[PET-MAD-S 1.6 (machine-learned potential)] AgCuTl2Te4 [I-4]: unit-cell volume = 531.4 Å³, number of atoms in the cell = 16
[r2SCANh] stolzite (lead tungstate): unit-cell volume = 360.0 Å³, number of formula units Z = 4
[WC] Ba2NiF6 [P-3m1, No. 164]: unit-cell volume (9 atoms) = 126.7 Å³, volume per atom = 14.08 Å³
[HSE06 hybrid DFT] lanthanum oxytelluride [I4/mmm, No. 139]: unit-cell volume = 223.0 Å³, number of atoms in the cell = 10
[r2SCAN+D3(BJ)] zirconium monochloride [P-3m1, No. 164]: unit-cell volume = 88.18 Å³, number of atoms in the cell = 4
[r2SCAN+rVV10] Ge7Se3 [Amm2, No. 38]: unit-cell volume (Z = 2) = 483.4 Å³, volume per atom = 24.17 Å³
[vdW-DF] Cu7Si [Fm-3m, No. 225]: unit-cell volume = 405.4 Å³, number of formula units Z = 4, volume per atom = 12.67 Å³
[r2SCAN meta-GGA] Y6Fe13Sn [I4/mcm, No. 140]: unit-cell volume (Z = 4) = 1469 Å³, volume per atom = 18.36 Å³
[PET-OMat-S (machine-learned potential)] Ga2AlAs3 [P3m1, No. 156]: unit-cell volume = 142.3 Å³, number of atoms in the cell = 6
[DFT (PBEsol)] TaNbO4 [I41md]: unit-cell volume = 280.1 Å³, number of atoms in the cell = 24, volume per atom = 11.67 Å³
[r2SCAN meta-GGA] AgAuGa2S8 [P-1, No. 2]: unit-cell volume (12 atoms) = 234.8 Å³
[DFT (PBEsol)] NbSiC2 [P3m1, No. 156]: unit-cell volume (12 atoms) = 145.2 Å³
[r2SCAN meta-GGA] α-quartz silica: unit-cell volume = 113.6 Å³, number of formula units Z = 3
[vdW-DF-C09] cubic ZrO2 [Fm-3m]: unit-cell volume = 130.9 Å³, number of atoms in the cell = 12, volume per atom = 10.91 Å³
[r2SCAN-L] CaMgAu4 [F-43m, No. 216]: unit-cell volume = 495.5 Å³, number of formula units Z = 4
[MACE-MPA-0 (machine-learned potential)] DyRu2BP [Cmcm, No. 63]: unit-cell volume (20 atoms) = 301.6 Å³, volume per atom = 15.08 Å³
[r2SCAN meta-GGA] Ni7Zn4Te2 [P4mm, No. 99]: unit-cell volume = 178.6 Å³, number of formula units Z = 1, volume per atom = 13.74 Å³
[r2SCAN meta-GGA] SmRu2B2 [Fddd, No. 70]: unit-cell volume = 582.4 Å³, number of atoms in the cell = 40
[r2SCAN meta-GGA] CsHSe [P21/m, No. 11]: unit-cell volume (Z = 2) = 205.8 Å³, volume per atom = 34.30 Å³
[r2SCAN meta-GGA] 4H-Si [P63/mmc]: unit-cell volume (8 atoms) = 160.9 Å³, volume per atom = 20.11 Å³
[PET-OMat-S (machine-learned potential)] MgAgInSeS2 [Cm, No. 8]: unit-cell volume = 308.8 Å³, number of formula units Z = 2, volume per atom = 25.73 Å³
[r2SCAN+rVV10] K2LiVS4 [Fddd]: unit-cell volume (Z = 8) = 1603 Å³
[MACE-MPA-0 (machine-learned potential)] CdHgIr2O6 [Amm2, No. 38]: unit-cell volume = 244.0 Å³, number of atoms in the cell = 20
[r2SCAN meta-GGA] La2MgPt4Si3 [P-4m2, No. 115]: unit-cell volume (10 atoms) = 188.1 Å³